Computed values

Calculations on AgVCl5 (space group C2/c) with r2SCAN+SOC yield an orbital moment of V with magnetisation in the [0.15 0 1] direction of -0.008 μB and a V orbital moment for magnetization along the b axis of -0.012 μB.

With r2SCAN+SOC, we obtain for trigonal CoMnAs₂ (space group P3̄m1) an As orbital moment for magnetization along [110] of 0.001 μB.

With r2SCAN+SOC, we obtain for tetragonal GaCoMg₂Ba (space group P4/mmm) an orbital magnetic moment of cobalt with spins along c of 0.054 μB.

Calculations on MnTc2O8 (space group C2/m) with r2SCAN+SOC yield a Tc orbital moment for magnetization along the b axis of 0.000 μB.

Calculations on rhombohedral TiCr₃Cu₂Se₈ (space group R3̄m) with r2SCAN+SOC yield an orbital magnetic moment of copper with spins along c of 0.005 μB and an orbital moment of Cu for a-axis magnetisation of 0.006 μB.

Calculations on VCrRuGe (space group F-43m) with r2SCAN+SOC yield an orbital moment of V for a-axis magnetisation of -0.007 μB, an orbital moment of Cr for a-axis magnetisation of 0.009 μB and an orbital moment of Ru for a-axis magnetisation of 0.014 μB.

Calculations on Co7Pt (space group Fm-3m) with r2SCAN+SOC yield an orbital moment of Pt for a-axis magnetisation of 0.071 μB.

With r2SCAN+SOC, we obtain for tetragonal Rh₂CoTa (space group P4/mmm) an orbital magnetic moment of tantalum with spins along c of -0.013 μB, an orbital magnetic moment of cobalt with spins along c of 0.086 μB and an orbital moment of Co for a-axis magnetisation of 0.081 μB.

Calculations on ScNbMn4 (space group R3m) with r2SCAN+SOC yield an orbital magnetic moment of niobium with spins along c of -0.019 μB and an orbital moment of Nb for a-axis magnetisation of -0.020 μB.

With r2SCAN+SOC, we obtain for hexagonal NiFe (space group P6̄m2) an orbital magnetic moment of nickel with spins along c of 0.046 μB and an orbital moment of Ni for a-axis magnetisation of 0.048 μB.

With r2SCAN+SOC, we obtain for Th6Mn23-type Co₂₃Hf₆ an orbital moment of Hf for a-axis magnetisation of -0.022 μB.

Calculations on cubic GaCuCoTi (space group F4̄3m) with r2SCAN+SOC yield a Co orbital moment for magnetization along [1 1̄ 1] of 0.045 μB, a Ti orbital moment for magnetization along [110] of 0.000 μB and a Co orbital moment for magnetization along [110] of 0.050 μB.

With r2SCAN+SOC, we obtain for VPt6Ag (space group P4/mmm) an orbital magnetic moment of vanadium with spins along c of 0.076 μB and an orbital moment of V for a-axis magnetisation of 0.090 μB.

With r2SCAN+SOC, we obtain for tetragonal FeMn₄Nb₅ (space group P4/mmm) an orbital magnetic moment of iron with spins along c of 0.031 μB.

Calculations on cubic V₄SnS₈ (space group F4̄3m) with r2SCAN+SOC yield an orbital magnetic moment of vanadium with spins along c of -0.021 μB and an orbital moment of V for a-axis magnetisation of -0.025 μB.

Calculations on V2MnRu5 (space group I4/mmm) with r2SCAN+SOC yield an orbital magnetic moment of vanadium with spins along c of -0.014 μB and an orbital moment of V for a-axis magnetisation of -0.008 μB.

With r2SCAN+SOC, we obtain for VCo2Zn (space group P4/mmm) a Co orbital moment for magnetization along the b axis of 0.042 μB.

Calculations on hexagonal Fe₃VZr₂ (space group P6₃/mmc) with r2SCAN+SOC yield an orbital moment of V for a-axis magnetisation of -0.026 μB.

Calculations on tetragonal V₂Sc (space group I4/mmm) with r2SCAN+SOC yield an orbital magnetic moment of vanadium with spins along c of -0.022 μB and an orbital moment of V for a-axis magnetisation of -0.019 μB.

With r2SCAN+SOC, we obtain for tetragonal NiCo (space group I4₁/amd) an orbital magnetic moment of cobalt with spins along c of 0.071 μB, an orbital magnetic moment of nickel with spins along c of 0.036 μB, an orbital moment of Co for a-axis magnetisation of 0.069 μB and an orbital moment of Ni for a-axis magnetisation of 0.043 μB.

With r2SCAN+SOC, we obtain for ScMnFeC2 (space group I-4m2) an orbital magnetic moment of scandium with spins along c of 0.000 μB and an orbital moment of Fe for a-axis magnetisation of 0.025 μB.

Calculations on SrMnF6 (space group R-3) with r2SCAN+SOC yield an orbital magnetic moment of manganese with spins along c of -0.018 μB and an orbital moment of Mn for a-axis magnetisation of -0.018 μB.

Calculations on trigonal VCrInF₆ (space group P312) with r2SCAN+SOC yield an orbital magnetic moment of chromium with spins along c of -0.026 μB, an orbital magnetic moment of vanadium with spins along c of -0.029 μB, a Cr orbital moment for magnetization along [1 1̄ 0] of -0.026 μB and a V orbital moment for magnetization along [1 1̄ 0] of -0.026 μB.

With r2SCAN+SOC, we obtain for Zr2Cr3Si (space group Cmcm) an orbital moment of Zr for a-axis magnetisation of -0.008 μB.

Calculations on orthorhombic FeVTi (space group Cmcm) with r2SCAN+SOC yield an orbital moment of Ti for a-axis magnetisation of -0.007 μB, an orbital moment of V for a-axis magnetisation of -0.014 μB and a V orbital moment for magnetization along the b axis of -0.013 μB.

Calculations on tetragonal Zn₄Rh₅Ni (space group P4/mmm) with r2SCAN+SOC yield an orbital magnetic moment of nickel with spins along c of 0.077 μB and an orbital moment of Ni for a-axis magnetisation of 0.083 μB.

Calculations on Hf2FeIr2CuGa2 (space group P-4m2) with r2SCAN+SOC yield an orbital moment of Fe for a-axis magnetisation of 0.070 μB.

With r2SCAN+SOC, we obtain for tetragonal VCs₂F₄ (space group I4/mmm) an orbital magnetic moment of vanadium with spins along c of -0.027 μB and a V orbital moment for magnetization along [110] of -0.026 μB.

With r2SCAN+SOC, we obtain for BiCrTiO6 (space group P42nm) an orbital magnetic moment of chromium with spins along c of -0.029 μB and an orbital moment of Cr for a-axis magnetisation of -0.030 μB.

With r2SCAN+SOC, we obtain for cubic GaCuFeTi (space group F4̄3m) an orbital magnetic moment of copper with spins along c of 0.003 μB and an orbital moment of Cu for a-axis magnetisation of 0.001 μB.

Calculations on orthorhombic Rh₃Ni₃Hf₂ (space group Pmmm) with r2SCAN+SOC yield a Hf orbital moment for magnetization along the b axis of -0.005 μB.

Calculations on CoNiPt2 (space group Cmmm) with r2SCAN+SOC yield an orbital magnetic moment of cobalt with spins along c of 0.077 μB and an orbital moment of Pt for a-axis magnetisation of 0.093 μB.